Calculated properties

| formula | symmetry | functional | result |
|---|---|---|---|
| RbCeIn2Cl6 | R3 | r2SCAN+U | unit cell volume (hexagonal axes) 1070 Å³; number of atoms in the cell 30; volume per atom 35.68 Å³ |
| ordered In$_{0.75}$Ga$_{0.25}$N | No. 186 | LDA | conventional cell volume (16 atoms) 224.0 Å³ |